DFT results

| compound | space group | functional | result |
|---|---|---|---|
| LaAgSn2Te4 | P2/m | HSE | calculated minimum direct band gap 1.14 eV; calculated Eg (with SOC) 0.69 eV; calculated minimum direct band gap with spin-orbit coupling 0.96 eV |
| Ca₂ZnPN | #11 | r²SCAN | Vzz at the Zn nucleus 16.0 ×10²¹ V/m²; (Vxx − Vyy)/Vzz at the Zn site 0.50; modulus of the zinc nuclear quadrupole coupling e²Qq/h 47.3 MHz; position of the highest-frequency peak in the zinc NQR spectrum 13.6 MHz; Vzz at the P nucleus 0.62 ×10²¹ V/m²; (Vxx − Vyy)/Vzz at the P site 0.63 |